First-principles data

r2SCAN + SOC predicts that FeCo₂Ir (space group P4/mmm) has a spin magnetisation of 1.87 T.

r2SCAN + SOC gives Na₂CaMnF₆ (space group R3) a spin magnetisation of 0.42 T.